Q: What does r2SCAN give for CaAg2HfO4 in Pbcn?
A: The unit cell volume is 489.0 Å³ and the number of atoms in the cell is 32.

Task: estimate the r2SCAN+rVV10 result for hexagonal FeGe in P6/mmm.
Answer: volume of the unit cell 88.21 Å³, number of formula units Z 3 and volume per atom 14.70 Å³

Q: What does r2SCAN+rVV10 give for Ba3Bi2TeO9 in P-3c1?
A: The unit cell volume is 488.7 Å³ and the number of atoms in the cell is 30.

Task: estimate the r2SCAN result for FePd2Al4 in R-3m.
Answer: volume of the conventional unit cell (hexagonal axes) 305.7 Å³ and number of atoms in the cell 21